Formula & Space group & System & Method & Remark & Result \\
\hline
NbBi3O7 & #2 & electron transport & r2SCAN+SOC & - & S at carrier concentration 1e+18 cm⁻³ and T = 600 K -729 μV/K; S at carrier concentration 1e+19 cm⁻³ and T = 600 K -531 μV/K; S at carrier concentration 1e+20 cm⁻³ and T = 600 K -332 μV/K; S at carrier concentration 1e+21 cm⁻³ and T = 600 K -132 μV/K \\
MgLa6Ge2S14 & #143 & p-type carriers & r2SCAN+SOC & - & S at carrier concentration 1e+18 cm⁻³ and T = 600 K 602 μV/K; S at carrier concentration 1e+19 cm⁻³ and T = 600 K 406 μV/K; S at carrier concentration 1e+20 cm⁻³ and T = 600 K 221 μV/K; S at carrier concentration 1e+21 cm⁻³ and T = 600 K 84 μV/K \\
SnIn2MgO6 & #146 & electron transport & HSE06+SOC & - & S at carrier concentration 1e+18 cm⁻³ and T = 600 K -409 μV/K; S at carrier concentration 1e+19 cm⁻³ and T = 600 K -218 μV/K; S at carrier concentration 1e+20 cm⁻³ and T = 600 K -73 μV/K \\
YScAs2O8 & #119 & p-type carriers & r2SCAN+SOC & - & S at carrier concentration 1e+18 cm⁻³ and T = 600 K 822 μV/K; S at carrier concentration 1e+19 cm⁻³ and T = 600 K 623 μV/K; S at carrier concentration 1e+20 cm⁻³ and T = 600 K 426 μV/K; S at carrier concentration 1e+21 cm⁻³ and T = 600 K 237 μV/K \\
Ba2Nb2O7 & Cmc21 & electrons & r2SCAN+SOC & - & S at carrier concentration 1e+18 cm⁻³ and T = 600 K -670 μV/K; S at carrier concentration 1e+19 cm⁻³ and T = 600 K -472 μV/K; S at carrier concentration 1e+20 cm⁻³ and T = 600 K -280 μV/K; S at carrier concentration 1e+21 cm⁻³ and T = 600 K -120 μV/K \\
Ca2AsI & #166 & electron transport & r2SCAN+SOC & - & S at carrier concentration 1e+18 cm⁻³ and T = 600 K -598 μV/K; S at carrier concentration 1e+19 cm⁻³ and T = 600 K -400 μV/K; S at carrier concentration 1e+20 cm⁻³ and T = 600 K -210 μV/K; S at carrier concentration 1e+21 cm⁻³ and T = 600 K -68 μV/K \\
BiAsSe3 & #11 & p-type carriers & r2SCAN+SOC & The undoped crystal's own electrons and holes change the coefficient by 10 μV/K or more up to 10¹⁹ per cm³ at 600 K and up to 10²⁰ at 900 K, and the second set's often at heavier doping and lower temperature too. Those values hang on the gap, and on giving electrons and holes the same relaxation time. r2SCAN usually makes a gap too narrow. HSE06 gives these bands a gap of 0.67 eV & S at carrier concentration 1e+18 cm⁻³ and T = 600 K 182 μV/K; S at carrier concentration 1e+19 cm⁻³ and T = 600 K 420 μV/K; S at carrier concentration 1e+20 cm⁻³ and T = 600 K 246 μV/K; S at carrier concentration 1e+21 cm⁻³ and T = 600 K 91 μV/K \\
AgLaBaTe2Se & #63 & electron transport & HSE06+SOC & - & S at carrier concentration 1e+18 cm⁻³ and T = 600 K -510 μV/K; S at carrier concentration 1e+19 cm⁻³ and T = 600 K -314 μV/K; S at carrier concentration 1e+20 cm⁻³ and T = 600 K -138 μV/K \\
kesterite ZnCu2GeTe4 & - & electron transport & r2SCAN+SOC & The undoped crystal's own electrons and holes change the coefficient by 10 μV/K or more up to 10¹⁹ per cm³ at 300 K, up to 10²⁰ at 600 K and up to 10²⁰ at 900 K, and the second set's often at heavier doping and lower temperature too. Those values hang on the overlap, and on giving electrons and holes the same relaxation time. r2SCAN can close a real gap. HSE06 gives these bands a gap of 0.37 eV & S at carrier concentration 1e+18 cm⁻³ and T = 600 K -16 μV/K; S at carrier concentration 1e+19 cm⁻³ and T = 600 K -28 μV/K; S at carrier concentration 1e+20 cm⁻³ and T = 600 K -87 μV/K; S at carrier concentration 1e+21 cm⁻³ and T = 600 K -62 μV/K \\
TiAg2O3 & #15 & p-type carriers & HSE06+SOC & - & S at carrier concentration 1e+18 cm⁻³ and T = 600 K 757 μV/K; S at carrier concentration 1e+19 cm⁻³ and T = 600 K 559 μV/K; S at carrier concentration 1e+20 cm⁻³ and T = 600 K 361 μV/K; S at carrier concentration 1e+21 cm⁻³ and T = 600 K 173 μV/K \\
Ba2Ge & #62 & electron transport & r2SCAN+SOC & The undoped crystal's own electrons and holes change the coefficient by 10 μV/K or more up to 10¹⁸ per cm³ at 300 K, up to 10¹⁹ at 600 K and up to 10²⁰ at 900 K, and the second set's often at heavier doping and lower temperature too. Those values hang on the gap, and on giving electrons and holes the same relaxation time. r2SCAN usually makes a gap too narrow. HSE06 gives these bands a gap of 0.33 eV & S at carrier concentration 1e+18 cm⁻³ and T = 600 K -52 μV/K; S at carrier concentration 1e+19 cm⁻³ and T = 600 K -188 μV/K; S at carrier concentration 1e+20 cm⁻³ and T = 600 K -117 μV/K; S at carrier concentration 1e+21 cm⁻³ and T = 600 K -55 μV/K \\
Sr3BaGe2 & #26 & p-type carriers & HSE06+SOC & - & S at carrier concentration 1e+18 cm⁻³ and T = 600 K 495 μV/K; S at carrier concentration 1e+19 cm⁻³ and T = 600 K 344 μV/K; S at carrier concentration 1e+20 cm⁻³ and T = 600 K 173 μV/K \\
Ba2NdBiO6 & C2/m & electrons & r2SCAN+SOC & - & S at carrier concentration 1e+18 cm⁻³ and T = 600 K -509 μV/K; S at carrier concentration 1e+19 cm⁻³ and T = 600 K -316 μV/K; S at carrier concentration 1e+20 cm⁻³ and T = 600 K -163 μV/K; S at carrier concentration 1e+21 cm⁻³ and T = 600 K -66 μV/K \\
Ba2C4O4N4 & #2 & electron transport & r2SCAN+SOC & - & S at carrier concentration 1e+18 cm⁻³ and T = 600 K -684 μV/K; S at carrier concentration 1e+19 cm⁻³ and T = 600 K -486 μV/K; S at carrier concentration 1e+20 cm⁻³ and T = 600 K -288 μV/K; S at carrier concentration 1e+21 cm⁻³ and T = 600 K -93 μV/K \\
AlY2F9 & #164 & electron transport & r2SCAN+SOC & - & S at carrier concentration 1e+18 cm⁻³ and T = 600 K -528 μV/K; S at carrier concentration 1e+19 cm⁻³ and T = 600 K -332 μV/K; S at carrier concentration 1e+20 cm⁻³ and T = 600 K -152 μV/K \\
CaThBr6 & Pmma & electrons & r2SCAN+SOC & The electrons are so heavy that they may hop rather than move in bands, which the calculation assumes & S at carrier concentration 1e+18 cm⁻³ and T = 600 K -784 μV/K; S at carrier concentration 1e+19 cm⁻³ and T = 600 K -585 μV/K; S at carrier concentration 1e+20 cm⁻³ and T = 600 K -386 μV/K; S at carrier concentration 1e+21 cm⁻³ and T = 600 K -182 μV/K \\
Cd4MgTe5 & #119 & p-type carriers & HSE06+SOC & - & S at carrier concentration 1e+18 cm⁻³ and T = 600 K 566 μV/K; S at carrier concentration 1e+19 cm⁻³ and T = 600 K 369 μV/K; S at carrier concentration 1e+20 cm⁻³ and T = 600 K 182 μV/K; S at carrier concentration 1e+21 cm⁻³ and T = 600 K 57 μV/K \\
InRbTe2 & #140 & p-type carriers & r2SCAN+SOC & - & S at carrier concentration 1e+18 cm⁻³ and T = 600 K 623 μV/K; S at carrier concentration 1e+19 cm⁻³ and T = 600 K 427 μV/K; S at carrier concentration 1e+20 cm⁻³ and T = 600 K 243 μV/K; S at carrier concentration 1e+21 cm⁻³ and T = 600 K 92 μV/K \\
RbBS2 & #167 & electron transport & HSE06+SOC & - & S at carrier concentration 1e+18 cm⁻³ and T = 600 K -748 μV/K; S at carrier concentration 1e+19 cm⁻³ and T = 600 K -550 μV/K; S at carrier concentration 1e+20 cm⁻³ and T = 600 K -351 μV/K; S at carrier concentration 1e+21 cm⁻³ and T = 600 K -149 μV/K \\
Al2GaAs3 & #9 & p-type carriers & r2SCAN+SOC & - & S at carrier concentration 1e+18 cm⁻³ and T = 600 K 595 μV/K; S at carrier concentration 1e+19 cm⁻³ and T = 600 K 398 μV/K; S at carrier concentration 1e+20 cm⁻³ and T = 600 K 216 μV/K; S at carrier concentration 1e+21 cm⁻³ and T = 600 K 89 μV/K \\
In2CuPSe2 & #119 & p-type carriers & r2SCAN+SOC & The undoped crystal's own electrons and holes change the coefficient by 10 μV/K or more up to 10¹⁸ per cm³ at 300 K, up to 10¹⁹ at 600 K and up to 10²⁰ at 900 K, and the second set's often at heavier doping and lower temperature too. Those values, of which some even have their sign reversed, hang on the gap, and on giving electrons and holes the same relaxation time. r2SCAN usually makes a gap too narrow & S at carrier concentration 1e+18 cm⁻³ and T = 600 K -87 μV/K; S at carrier concentration 1e+19 cm⁻³ and T = 600 K 122 μV/K; S at carrier concentration 1e+20 cm⁻³ and T = 600 K 273 μV/K; S at carrier concentration 1e+21 cm⁻³ and T = 600 K 119 μV/K \\
BeHg2Te3 & #36 & p-type carriers & HSE06+SOC & - & S at carrier concentration 1e+18 cm⁻³ and T = 600 K 488 μV/K; S at carrier concentration 1e+19 cm⁻³ and T = 600 K 299 μV/K; S at carrier concentration 1e+20 cm⁻³ and T = 600 K 149 μV/K; S at carrier concentration 1e+21 cm⁻³ and T = 600 K 43 μV/K \\
MgGeN2 & I-42d & electrons & HSE06+SOC & - & S at carrier concentration 1e+18 cm⁻³ and T = 600 K -408 μV/K; S at carrier concentration 1e+19 cm⁻³ and T = 600 K -218 μV/K; S at carrier concentration 1e+20 cm⁻³ and T = 600 K -73 μV/K \\
NbGaO4 & #12 & p-type carriers & r2SCAN+SOC & - & S at carrier concentration 1e+18 cm⁻³ and T = 600 K 812 μV/K; S at carrier concentration 1e+19 cm⁻³ and T = 600 K 614 μV/K; S at carrier concentration 1e+20 cm⁻³ and T = 600 K 415 μV/K; S at carrier concentration 1e+21 cm⁻³ and T = 600 K 218 μV/K \\
SrHBr & #129 & electron transport & HSE06+SOC & - & S at carrier concentration 1e+18 cm⁻³ and T = 600 K -505 μV/K; S at carrier concentration 1e+19 cm⁻³ and T = 600 K -309 μV/K; S at carrier concentration 1e+20 cm⁻³ and T = 600 K -136 μV/K; S at carrier concentration 1e+21 cm⁻³ and T = 600 K -65 μV/K \\
AlInBa2O5 & #194 & p-type carriers & HSE06+SOC & - & S at carrier concentration 1e+18 cm⁻³ and T = 600 K 788 μV/K; S at carrier concentration 1e+19 cm⁻³ and T = 600 K 590 μV/K; S at carrier concentration 1e+20 cm⁻³ and T = 600 K 392 μV/K; S at carrier concentration 1e+21 cm⁻³ and T = 600 K 196 μV/K \\
In4IrCa & #51 & p-type carriers & HSE06+SOC & - & S at carrier concentration 1e+18 cm⁻³ and T = 600 K 2 μV/K; S at carrier concentration 1e+19 cm⁻³ and T = 600 K 2 μV/K; S at carrier concentration 1e+20 cm⁻³ and T = 600 K 1 μV/K; S at carrier concentration 1e+21 cm⁻³ and T = 600 K -2 μV/K \\
SnP3 & #166 & p-type carriers & r2SCAN+SOC & The undoped crystal's own electrons and holes change the coefficient by 10 μV/K or more up to 10²¹ per cm³ at 300 K, up to 10²¹ at 600 K and up to 10²¹ at 900 K, and the second set's often at heavier doping and lower temperature too. Those values hang on the overlap, and on giving electrons and holes the same relaxation time. r2SCAN can close a real gap. HSE06 gives these bands no gap & S at carrier concentration 1e+18 cm⁻³ and T = 600 K 6 μV/K; S at carrier concentration 1e+19 cm⁻³ and T = 600 K 6 μV/K; S at carrier concentration 1e+20 cm⁻³ and T = 600 K 6 μV/K; S at carrier concentration 1e+21 cm⁻³ and T = 600 K 4 μV/K \\
Bi2Mo3O12 & P21/c & holes & r2SCAN+SOC & - & S at carrier concentration 1e+18 cm⁻³ and T = 600 K 697 μV/K; S at carrier concentration 1e+19 cm⁻³ and T = 600 K 499 μV/K; S at carrier concentration 1e+20 cm⁻³ and T = 600 K 302 μV/K; S at carrier concentration 1e+21 cm⁻³ and T = 600 K 119 μV/K \\
CeLi8O6 & #148 & p-type carriers & HSE06+SOC & - & S at carrier concentration 1e+18 cm⁻³ and T = 600 K 812 μV/K; S at carrier concentration 1e+19 cm⁻³ and T = 600 K 613 μV/K; S at carrier concentration 1e+20 cm⁻³ and T = 600 K 415 μV/K; S at carrier concentration 1e+21 cm⁻³ and T = 600 K 217 μV/K \\
MgN2O6 & #205 & p-type carriers & r2SCAN+SOC & The holes are so heavy that they may hop rather than move in bands, which the calculation assumes & S at carrier concentration 1e+18 cm⁻³ and T = 600 K 955 μV/K; S at carrier concentration 1e+19 cm⁻³ and T = 600 K 756 μV/K; S at carrier concentration 1e+20 cm⁻³ and T = 600 K 558 μV/K; S at carrier concentration 1e+21 cm⁻³ and T = 600 K 359 μV/K \\
skutterudite CoAs3 & Im-3 & holes & HSE06+SOC & - & S at carrier concentration 1e+18 cm⁻³ and T = 600 K 314 μV/K; S at carrier concentration 1e+19 cm⁻³ and T = 600 K 150 μV/K; S at carrier concentration 1e+20 cm⁻³ and T = 600 K 50 μV/K \\